DFT results

crystal, symmetry, theory, remark, magnetic moment [μB/formula unit]
Mn3Pt4Ga, I4/mmm, r²SCAN, -, 0.00
Na2CoSe2, Ibam, r²SCAN, -, 0.00
Hg4ZnS5, R3m, r2SCAN+rVV10, -, 0.00
Gd2Mg2O5, P-1, r²SCAN, the magnetic order is undecided, 0.00
MgZn3S4, R3c, r²SCAN, -, 0.00
CsTi2Cu2As3, P-4m2, r²SCAN, -, 0.61
Sc2MnO3S, P-6m2, GGA-PBEsol, another spin order may be lower, 4.72
Tl2BrCl, I41md, r2SCAN+rVV10, -, 0.00
CrCu3, Pm-3m, DFT-LDA, not the ground state, 4.00
Na2CdSnS4, I-4, r²SCAN, -, 0.00
LiMn3I8, R-3m, r2SCAN+rVV10, -, 14.00
Mo2VSe6, C2/m, MGGAC, another spin order may be lower, 0.82